double perovskite Ba2YSbO6 (Fm-3m) by DFT (r2SCAN) → orientationally averaged static dielectric constant ε(0) 21.6, mean polar phonon frequency 55 meV, average phonon energy ⟨ħω⟩ 37 meV; vs observed: static permittivity = 25 (cubic)
geikielite (magnesium titanate) (R3̄) by DFT (r2SCAN) → orientationally averaged static dielectric constant ε(0) 17.5, mean polar phonon frequency 89 meV, average phonon energy ⟨ħω⟩ 50 meV; vs observed: static permittivity = 16